DFT results

When monoclinic AgAuO₄Sr₂ (C2/m) (at 600 K) is calculated with DFT (r2SCAN), the lattice thermal conductivity within one 100 nm grain (a) is 3.0 W/(m K), the lattice thermal conductivity within one 100 nm grain (b) is 2.0 W/(m K) and the lattice thermal conductivity within one 100 nm grain (c) is 1.9 W/(m K).

We ran r²SCAN+U on Sr2La2CoW2O12 (R-3m) and found that its other spins edge below the valence band top is 0.35 eV and its other spins edge above the conduction band bottom is 0.18 eV.

When cubic AgAlMgY (F4̄3m) is calculated with DFT (r2SCAN), the permittivity at 633 nm (ε1) is -1.5 and the permittivity at 633 nm (ε2) is 14.

We ran DFT (r2SCAN) on tetragonal RuSc₄Zr (P4/mmm) and found that its absorption of a small sphere in water (400 to 700 nm) is 18 μm²/μm³ and its absorption of a small sphere in water (700 to 1350 nm) is 5.5 μm²/μm³.

When monoclinic Hf₂N₄ScTi (P2/m) is calculated with DFT (r2SCAN), the hydrostatic bulk modulus is 235 GPa.

We ran hybrid DFT (HSE06) on the (101̄2) facet of trigonal As₂Cd₂Sr (P3̄m1) (terminated by a half layer of Sr over Cd, from the bulk band edges) and found that its surface electron affinity is 2.62 eV.

When Sm2CrN3 (Immm) is calculated with DFT (r2SCAN) (remark: 4f moments left out), the largest atomic moment is 2.00 μB, the magnetisation is 0.00 T, the size of the spin polarisation at Fermi level is 0.00 % and the lead of parallel spins over the best other order is -197 meV per magnetic atom.

We ran DFT (r2SCAN) on tetragonal Ga₃MoRu₄ (I4/mmm) and found that its interband ε2 (3 eV) is 28 and its interband ε2 (5 eV) is 11.

When rhombohedral Cr₃DyMg₂S₈ (R3̄m) is calculated with DFT (r2SCAN) (remark: 4f moments left out), the largest atomic moment is 2.80 μB, the magnetisation is 0.00 T and the lead of parallel spins over the best other order is -3 meV per magnetic atom.

When monoclinic C₇H₆N₄O₂ (P2₁/c) is calculated with hybrid DFT (HSE06), the theoretical band gap is 3.35 eV.

We ran DFT (r2SCAN) on tetragonal Al₃CoRh₂ (P4/mmm) and found that its magnetic moment is 0.08 μB/atom.

We ran DFT (r2SCAN) on monoclinic Ag₂Au₃Pd (P2₁/m) and found that its plasma frequency is 6.50 eV, its rms Fermi velocity is 9.80 ×10⁵ m/s, its resistivity times mean free path is 12.2 ×10⁻¹⁶ Ω m², its lowest plasma frequency is 6.01 eV, its highest plasma frequency is 7.00 eV and its resistivity times mean free path along best axis is 11.2 ×10⁻¹⁶ Ω m².

We ran r²SCAN+rVV10 on ScGaTe3 (Pnma) and found that its elastic constant (C11) is 40.0 GPa, its elastic constant (C12) is 16.0 GPa, its elastic constant (C13) is 19.6 GPa, its elastic constant (C22) is 75.3 GPa, its elastic constant (C23) is 10.3 GPa and its elastic constant (C33) is 39.8 GPa.

We ran r²SCAN shifted to the HSE06 gap on orthorhombic LiNpS₃Tl (Cmcm) and found that its refractive index at long wavelengths is 2.43, its electronic permittivity is 5.89, its refractive index at 589 nm is 2.61, its birefringence at long wavelengths is 0.186, its birefringence at 589 nm is 0.298 and its onset of direct absorption at 1 per μm is 2.38 eV.

We ran hybrid DFT (HSE06) on monoclinic Ag₃AsO₄ (C2/c) and found that its electronic permittivity is 4.22, its refractive index is 2.06, its birefringence is 0.032, its reflectance below the gap is 0.119 and its electronic polarisability is 14.5 Å³ per formula unit.

We ran HSE06+D3(BJ) on neutral antisite Se on the S sublattice in orthorhombic ordered SnS₀.₅Se₁.₅ (Pmn2₁) (24-atom cell, from the pure elements) (remark: doubtful: it includes the strain energy of another functional's geometry) and found that its formation energy is 0.14 eV.